Computed values

compound, symmetry, functional, remark, result
ordered Sn0.375Ge0.25Si0.375, P3m1, r²SCAN, -, unit-cell volume 207.5 Å³; number of atoms in the cell 8
niobium phosphide (NbP), P-6m2, SCAN, -, unit-cell volume 31.76 Å³; number of atoms in the cell 2
BaAuN, C2/c, r²SCAN, -, unit-cell volume (36 atoms) 829.0 Å³; volume per atom 23.03 Å³
CsIn5S8, C2/m, r2SCAN+rVV10, -, unit-cell volume (28 atoms) 670.6 Å³; volume per atom 23.95 Å³
InAl2As3, P3m1, PET-OMat-S (machine-learned potential), -, unit-cell volume 152.7 Å³; number of formula units Z 1
TiNbN2, I41/amd, r²SCAN, -, unit-cell volume (16 atoms) 162.2 Å³
Pb2ZrHfO6, Amm2, SevenNet-l3i5 (machine-learned potential), -, unit-cell volume (20 atoms) 298.0 Å³; volume per atom 14.90 Å³
CsFe2SiAs, I4mm, PET-OMat-S (machine-learned potential), doubtful: it relaxed to a cell whose proportions differ from the given one's by over 8%, unit-cell volume (10 atoms) 225.2 Å³
YInSc3N5, Cm, PET-MAD-S 1.6 (machine-learned potential), -, unit-cell volume 245.4 Å³; number of atoms in the cell 20; volume per atom 12.27 Å³
CeNi2P2, I4/mmm, PET-OMat-S (machine-learned potential), -, unit-cell volume (Z = 2) 146.2 Å³; volume per atom 14.62 Å³
NaLiB2C2, Pmm2, HSEsol, -, unit-cell volume (6 atoms) 51.39 Å³
rock-salt lithium chloride, -, MACE-MPA-0 (machine-learned potential), -, unit-cell volume 139.3 Å³; number of atoms in the cell 8; volume per atom 17.41 Å³
Sn2GeOsS4, P1, r²SCAN, -, unit-cell volume (Z = 1) 173.0 Å³
PtPd3, R-3m, HSE12s, -, "unit-cell volume (hexagonal axes, Z = 3) 178.4 Å³"
BiGa2N3, Cm, GGA-PBE, -, unit-cell volume (Z = 4) 348.7 Å³; volume per atom 14.53 Å³
PbAl2SnO6, R32, GGA-PBEsol, -, unit-cell volume (hexagonal axes) 320.2 Å³; number of formula units Z 3; volume per atom 10.67 Å³